Computed values

PBE+U predicts that rhombohedral Cu₃MnF₆ in No. 148 (remark: another spin order may be lower) has a magnetic moment per formula unit of 1.0 μB.
RPBE gives tetragonal MnVFe₂Co₂Si₂ in No. 115 (remark: another spin order may be lower) a net magnetic moment of 5.99 μB per formula unit.
r²SCAN+U predicts that PbFeO2F in P4mm has a magnetic moment of 0.00 μB/formula unit.
r2SCAN predicts that orthorhombic BaPd₃Au₂ in No. 65 has a net magnetic moment of 0.00 μB/formula unit.
r²SCAN+rVV10 gives orthorhombic KAuSe in No. 63 a magnetic moment per formula unit of 0.00 μB.
r2SCAN predicts that orthorhombic HfTi₃N₄ in No. 65 has a magnetic moment per formula unit of 0.00 μB.
r²SCAN+rVV10 gives triclinic TiWSb₂O₈ in No. 1 a magnetic moment per formula unit of 0.00 μB.
r²SCAN+U+rVV10 gives orthorhombic Na₂MnO₄ in No. 63 (remark: the magnetic order is undecided) a total magnetization of 1.00 μB per formula unit.
r²SCAN+rVV10 gives tetragonal LiZn₂GaSe₄ in No. 121 a magnetic moment of 0.00 μB per formula unit.
r2SCAN gives trigonal Tm₂O₂Se in No. 164 (remark: 4f moments left out) a magnetic moment of 0.00 μB/formula unit.
PBEsol predicts that orthorhombic TaAlGe in No. 63 has a magnetic moment per formula unit of 0.00 μB.
PBEsol+SOC gives cubic Ni₂SiO₄ in No. 227 (remark: other calculations of this phase find no net moment) a magnetic moment of 3.99 μB per formula unit.
r²SCAN+rVV10 predicts that triclinic AgIn₁₅Se₁₆S₈ in No. 1 has a total magnetic moment per formula unit of 0.00 μB.
r²SCAN+rVV10 gives rhombohedral Sn₅Se₆ in No. 166 a net moment of 0.00 μB/formula unit.
r²SCAN+U gives CaMn2(PO4)2 in C2/c a magnetic moment per formula unit of 0.00 μB.
r2SCAN predicts that Ta5Nb2Co6 in R-3m has a magnetic moment of 0.00 μB per formula unit.